DFT results

Compound & Symmetry & Case & measured & Method & Remark & Result \\
\hline
monoclinic ordered In0.125Al0.875N & Pm & - & - & HSE06 & - & theoretical widest band gap in the vicinity of the Fermi level 3.945 eV; theoretical energy of the lowest unoccupied state relative to the highest occupied state 3.945 eV \\
orthorhombic ordered GaAs0.75Sb0.25 & Pmm2 & Sn on the As site (SnAs) (site 1 of 2), 1-in-12 replacement & GaAs0.75Sb0.25 (alloy, F-43m): band gap = 1.08 eV (film, 300 K, photoemission) & r2SCAN+D3(BJ)-ATM & - & theoretical widest band gap in the vicinity of the Fermi level 0.453 eV; theoretical energy of the lowest unoccupied state relative to the highest occupied state 0.000 eV \\
orthorhombic Ga6P3As2Sb & Pmm2 & neutral Sb antisite on the P site (SbP) (site 2 of 3), 24-atom supercell & - & vdW-DF3-opt1 & - & theoretical widest band gap in the vicinity of the Fermi level 0.516 eV; theoretical energy of the lowest unoccupied state relative to the highest occupied state 0.516 eV \\
orthorhombic CoAuNa2O4 & Amm2 & Cl on the O site (ClO) (5-fold site), 1-in-16 replacement & - & HISS & not the ground state & theoretical widest band gap in the vicinity of the Fermi level 3.804 eV; theoretical energy of the lowest unoccupied state relative to the highest occupied state 3.804 eV; cell spin magnetic moment 9 μB; largest atomic spin magnetic moment 2.588 μB \\
trigonal MnLiKCl6 & P312 & neutral O interstitial (O_{i}), 27-atom supercell & - & HSE06 & - & theoretical widest band gap in the vicinity of the Fermi level 1.257 eV; theoretical energy of the lowest unoccupied state relative to the highest occupied state 0.000 eV; cell spin magnetic moment 11 μB; largest atomic spin magnetic moment 3.231 μB \\
tetragonal ordered GaP0.75Sb0.25 & I-42m & S on the P site (SP) (site 2 of 2), 1-in-12 replacement & - & PBEsol+D3 & - & theoretical widest band gap in the vicinity of the Fermi level 0.835 eV; theoretical energy of the lowest unoccupied state relative to the highest occupied state 0.000 eV \\
Cu2Al2Se3Te & C2 & Ag substituting for Cu, 12.5% Ag & - & evGW@r2SCAN & - & theoretical widest band gap in the vicinity of the Fermi level 1.776 eV; theoretical energy of the lowest unoccupied state relative to the highest occupied state 1.776 eV \\
trigonal AcLiSbH & P3m1 & neutral Ac vacancy (VAc), 32-atom supercell & - & BEEF-vdW & doubtful: the moment doesn't fit the electron count, so bands are partly filled on this k-mesh & theoretical widest band gap in the vicinity of the Fermi level 1.278 eV; theoretical energy of the lowest unoccupied state relative to the highest occupied state 0.000 eV \\